| formula | symmetry | functional | energy of formation [eV/atom] | experiment |
|---|---|---|---|---|
| C₂₄H₄₀N₂O₁₂ | P-1 | r2SCAN+rVV10 | -0.4 | - |
| Ba₃Ca₃As₄P₂ | P-62m | r2SCAN+rVV10 | -1.2 | - |
| FeS | Cmme | r2SCAN+rVV10 | -0.5 | FeS (pyrrhotite): formation enthalpy -23.9 kcal/mol (298 K, iron-rich) |
| LaAu₂Pt₃ | Cmmm | LDA | -0.6 | - |
| Li₂ReBr₆ | P-31m | r2SCAN+rVV10 | -1.0 | - |
| Zr₆Ge₂Si | P-62m | r2SCAN | -0.8 | - |
| 3C-silicon carbide | - | r2SCAN | -0.3 | formation enthalpy -65.3 kJ/mol, or -0.338 eV/atom (β, cubic, 298 K) |
| CuAsTe | Pnma | HSE06 | -0.1 | - |